Simulation summary

compound, symmetry, method, result
Zn5SSe3Te, "Imm2, no. 44", PET-OMat-S (machine-learned potential), cell volume (20 atoms) 480.8 Å³
Mo5S6Se4, "Cm, no. 8", rVV10, unit cell volume 589.7 Å³; number of formula units Z 2